Calculated properties

Q: What does r²SCAN give for Ti2TeSe (P21/c)?
A: The unit-cell volume (16 atoms) is 323.5 Å³.

Q: What does r²SCAN give for Ti2PtAgAl2 (P-6m2)?
A: The unit-cell volume (6 atoms) is 94.59 Å³.

Task: estimate the r2SCAN+U result for FeTaO4 (I41md).
Answer: unit-cell volume (24 atoms) 267.4 Å³

Task: estimate the MACE-MPA-0 (machine-learned potential) result for Ag2SiSn (P4/mmm).
Answer: unit-cell volume 78.11 Å³, number of atoms in the cell 4 and volume per atom 19.53 Å³

Q: What does r2SCAN+rVV10 give for CsTi9N12 (C2/m)?
A: The unit-cell volume is 576.0 Å³ and the number of formula units Z is 2.

Task: estimate the MS2 result for TaNbWMo (F-43m).
Answer: unit-cell volume 264.6 Å³, number of formula units Z 4 and volume per atom 16.54 Å³

Q: What does SevenNet-0 (machine-learned potential) give for BaAu2Ga2 (I4/mmm)?
A: The unit-cell volume (Z = 2) is 240.6 Å³ and the volume per atom is 24.06 Å³.

Task: estimate the r²SCAN result for Zr2InN (P63/mmc).
Answer: unit-cell volume (8 atoms) 139.8 Å³

Q: What does PBEsol give for SnWO5 (I4mm)?
A: The unit-cell volume is 261.6 Å³, the number of atoms in the cell is 14 and the volume per atom is 18.69 Å³.

Q: What does GFN1-xTB (tight binding) give for TaW7 (Immm)?
A: The unit-cell volume (Z = 2) is 266.7 Å³ and the volume per atom is 16.67 Å³.

Task: estimate the r²SCAN result for Sr2Ni (Pnma).
Answer: unit-cell volume (12 atoms) 447.7 Å³

Task: estimate the r²SCAN result for Sc3InN4 (Pm-3m).
Answer: unit-cell volume (8 atoms) 94.45 Å³

Task: estimate the r²SCAN result for CaPdCuP2 (I-4m2).
Answer: unit-cell volume 160.5 Å³ and number of formula units Z 2

Task: estimate the PBE result for NbRu2Al (P4/mmm).
Answer: unit-cell volume 59.13 Å³, number of atoms in the cell 4 and volume per atom 14.78 Å³

Task: estimate the MACE-MPA-0 (machine-learned potential) result for Ba2HfOS3 (Immm).
Answer: unit-cell volume (14 atoms) 341.5 Å³

Task: estimate the PBEsol result for LuNb2Al4 (I4/mmm).
Answer: unit-cell volume 250.0 Å³, number of atoms in the cell 14 and volume per atom 17.86 Å³